Calculated properties

* MnAs3 in Im-3, cubic: r2SCAN meta-GGA total spin moment 0.00 μB/formula unit
* orthorhombic BaPuO3: r2SCAN meta-GGA total spin moment 4.0 μB/formula unit
* RbNiBO3 in P212121, orthorhombic: PBE+U total spin moment 0.00 μB/formula unit
* Yb2OsB6 in Pbam, orthorhombic: r2SCAN meta-GGA total spin moment 0.00 μB/formula unit
* TiP in P-6m2, hexagonal: DFT (PBEsol) total spin moment 0.70 μB/formula unit
* LiFeAs2O7 in C2, monoclinic: r²SCAN+U total spin moment 0.00 μB/formula unit
* Ca3Al6(BO3)8 in R32, rhombohedral: r2SCAN meta-GGA total spin moment 0.00 μB/formula unit
* RbAu2Bi4 in P42/mnm, tetragonal: r²SCAN+rVV10 total spin moment 0.00 μB/formula unit
* LiPt2Ga in Fm-3m, cubic: r2SCAN meta-GGA total spin moment 0.00 μB/formula unit
* NO2 in P1, triclinic: rev-vdW-DF2 total spin moment 0.00 μB/formula unit
* SrGe2O in P63mc, hexagonal: r2SCAN meta-GGA total spin moment 0.00 μB/formula unit
* GdRu2B2 in Fddd, orthorhombic: PBEsol+SOC total spin moment 6.94 μB/formula unit
* CrFePt2 in Pmm2, orthorhombic: BEEF-vdW (remark: not the ground state) total spin moment 6.93 μB/formula unit
* VMnCoSi in F-43m, cubic: LDA+SOC total spin moment 0.82 μB/formula unit
* K3NiO2(O2) in P-1, triclinic: r²SCAN+U total spin moment 1.00 μB/formula unit
* Cd2SnGeN4 in Pmn21, orthorhombic: r2SCAN meta-GGA total spin moment 0.00 μB/formula unit